r2SCAN+rVV10 with HSE06 band edges predicts that the Nd$_{\mathrm{Cd}}$ defect in ordered Mg$_{0.25}$Cd$_{0.75}$Te (No. 215) (remark: 4f levels left out) has a transition level above valence band (+1/0) of 1.98 eV and a transition level below conduction band (+1/0) of 0.02 eV.

r²SCAN predicts that cesium cadmium fluoride (Cs$_{2}$CdF$_{5}$) (No. 123) has a computed whole band gap of the insulating spin of 5.98 eV.

GGA-PBEsol predicts that a (001) slab of manganese cobalt germanide (MnCo$_{4}$Ge$_{6}$) (No. 121) (4.3 Å film) has a surface energy of 1.74 J/m².

r2SCAN with HSE06 band edges predicts that the Cr$_{\mathrm{Bi}}$ defect in calcium bismuth gallium oxide (Ca$_{2}$BiGaO$_{6}$) (No. 14) has a unpaired electrons (charge +2) of 1, a unpaired electrons (charge +1) of 0.00, a unpaired electrons (charge 0) of 1 and a unpaired electrons (charge -1) of 2.

HSE gives the (10-10) surface of LiMg(NH3)2(BH4)3 (P63/m) (ending in 2 H over H, from the bulk band edges) a surface ionization energy of 6.97 eV.

r2SCAN+U predicts that MgTi11O20 (Pm) has an electrons per atom (filled shells, Ti 3d) of 2.0, a band centre from the valence band top (filled shells, Ti 3d) of -4.91 eV, an electrons per atom (filled shells, O 2p) of 5.0 and a band centre from the valence band top (filled shells, O 2p) of -5.43 eV.

r2SCAN+rVV10 gives MnCrS4 (C2/m) an interband ε2 (0.5 eV) of 23, an interband ε2 (0.75 eV) of 17, an interband ε2 (1 eV) of 11, an interband ε2 (1.25 eV) of 12, an interband ε2 (1.5 eV) of 9.0 and an interband ε2 (2 eV) of 9.3.

r2SCAN+rVV10 gives Au$_{3}$Ge$_{2}$Bi$_{2}$ (No. 12) an elastic constant (C46) of -2.7 GPa.

GGA-PBEsol predicts that magnesium platinum boride (Mg$_{2}$Pt$_{4}$B) (No. 65) (-1% biaxial strain in the (001) plane) has a density of states within about 0.2 eV of the Fermi level of 0.297 states/eV per atom, an energy relative to the unstrained cell of 3.520 meV/atom and a mean in-plane stress, positive in tension of -3.921 GPa.

r²SCAN predicts that orthorhombic Ca$_{3}$AsN has a mean static permittivity of 24.0, a mean polar phonon of 39 meV and a mean phonon of 27 meV.

HSE gives C$_{20}$H$_{14}$Cl$_{2}$N$_{2}$ (No. 2) a computed least direct gap of 4.49 eV and a computed band gap with spin-orbit coupling of 4.49 eV.

HSE gives cesium thallium tin chloride (CsTlSnCl$_{6}$) (No. 149) a computed band gap of 3.70 eV.

revPBE predicts that Bi2O2Se (I4/mmm) (remark: of the electrons alone, at long wavelengths) has a refractive index of 3.55 and a birefringence of 0.495.

r²SCAN gives RuIrZn$_{6}$ intermetallic (No. 25) (remark: elastically unstable) an elastic constant (C44) of -12.7 GPa, an elastic constant (C55) of 65.9 GPa and an elastic constant (C66) of 45.4 GPa.

r²SCAN predicts that NiAu$_{2}$Sn$_{4}$ intermetallic (No. 166) has a colour CIELAB (L*) of 86, a colour CIELAB (a*) of -1, a colour CIELAB (b*) of -1 and a colour CIELAB (C*) of 1.

r2SCAN+U gives manganese titanium tantalum oxide (MnTiTaO$_{6}$) (No. 102) a mean spins with what they induce (Mn) of 4 μB.

r²SCAN predicts that Sc$_{6}$Mg$_{2}$CN (No. 225) has a field gradient Vzz (N) of 0.00 ×10²¹ V/m².

r²SCAN predicts that Sr$_{2}$Au$_{4}$Zn$_{3}$In intermetallic (No. 115) has a width of hyperbolic range of 0.00 eV and a mean interband ε2 from 800 to 2500 nm of 45.

r²SCAN gives the Ge$_{\mathrm{S}}$ defect (site 1 of 3) in 6H-ZnS (No. 186) (1 in 24) a substitution energy of 4.48 eV.

r²SCAN predicts that YRh$_{4}$CuSn$_{2}$ intermetallic (No. 166) has a unscreened plasma energy of free electrons of 3.68 eV, a least unscreened plasma energy over polarisations of 2.55 eV, a lowest plasmon of 13.91 eV, a sunlight absorbed by an opaque piece of 48 %, a daylight through a 10 nm film of 24 % and a width of hyperbolic range of 0.00 eV.

r²SCAN predicts that Ca2NiPd4Ge3 (P-4m2) has an electrons per atom (filled shells, Ge 4p) of 3.1 and a band centre from the Fermi level (filled shells, Ge 4p) of -3.33 eV.

r2SCAN+U gives AgNiO(AsO$_{4}$) (No. 2) an elastic constant (C24) of 18.5 GPa, an elastic constant (C25) of 9.3 GPa, an elastic constant (C26) of -28.6 GPa, an elastic constant (C34) of 16.1 GPa, an elastic constant (C35) of 21.0 GPa and an elastic constant (C36) of 1.2 GPa.

r2SCAN+rVV10 gives a P6$_{3}$/mmc BaAgSb(0001)/R-3 ZnPtF$_{6}$(01-12) junction a work of separation of 1.65 J/m², a shortest distance across of 2.39 Å and an interface dipole of -6.11 eV.

r²SCAN gives LaCuGa intermetallic (No. 12) an electrons per atom (filled shells, La 5d) of 2.3, a band centre from the Fermi level (filled shells, La 5d) of -2.12 eV, an electrons per atom (filled shells, La 4f) of 0.2, a band centre from the Fermi level (filled shells, La 4f) of -1.47 eV, an electrons per atom (filled shells, Cu 3d) of 9.7 and a band centre from the Fermi level (filled shells, Cu 3d) of -2.97 eV.

r2SCAN+U+rVV10 gives thallium iron chloride (TlFeCl$_{4}$) (No. 11) a sizes of spin moments (with spin-orbit coupling, Fe) of 3.89 μB.

r2SCAN+rVV10 predicts that Al4SbAs3 (P-43m) has a mean linear thermal expansion (100 K) of 0.9 ppm/K, a mean linear thermal expansion (200 K) of 3.5 ppm/K, a mean linear thermal expansion (300 K) of 4.5 ppm/K, a mean linear thermal expansion (400 K) of 5.0 ppm/K, a mean linear thermal expansion (500 K) of 5.2 ppm/K and a mean linear thermal expansion (700 K) of 5.4 ppm/K.

r2SCAN with HSE06 band edges gives the V$_{\mathrm{Ni}}$ defect in half-Heusler ScNiBi (in the growth that favours it most) a formation energy with Fermi level at valence band top (charge 0) of 0.37 eV.

r²SCAN gives NiRh2Ir8 (C2/m) an elastic constant (C44) of 237 GPa, an elastic constant (C55) of 166 GPa, an elastic constant (C66) of 232 GPa, an elastic constant (C15) of -31.4 GPa, an elastic constant (C25) of -3.8 GPa and an elastic constant (C35) of 32.9 GPa.

r²SCAN gives ordered Ni$_{3}$Sb$_{0.8}$As$_{0.2}$ (No. 123) a nearest neighbours (Ni–As) of 2.50 Å, a nearest neighbours (Ni–Ni) of 2.50 Å and a nearest neighbours (Ni–Sb) of 2.60 Å.

r²SCAN gives Ba$_{2}$Pt$_{4}$Ga$_{3}$Sn intermetallic (No. 115) an interband ε2 (0.5 eV) of 72, an interband ε2 (0.75 eV) of 40, an interband ε2 (1 eV) of 37, an interband ε2 (1.25 eV) of 27, an interband ε2 (1.5 eV) of 22 and an interband ε2 (2 eV) of 15.

r2SCAN+rVV10 with HSE06 band edges gives a Pnma germanium monosulfide (100)/P6$_{3}$/mmc molybdenum ditelluride (0001) heterostructure a valence offset (film less substrate) of -0.0108 eV and a conduction offset (film less substrate) of 0.469 eV.

r2SCAN with HSE06 band edges predicts that Hf on Ca's site in Sr3CaHf4O12 (Pm) (in the growth that favours it most) has a formation energy with Fermi level at valence band top (charge -4) of 26.76 eV.